[the study of doping limits (r2SCAN+rVV10, against HSE06's band edges)] Sb2Se2S (Pnma): E_pin(p-type) − E_VBM = 0.19 eV, n-type Fermi-level pinning position below the conduction band edge = 0.35 eV, higher of the two doping limits, each measured into the gap from its band edge = 0.35 eV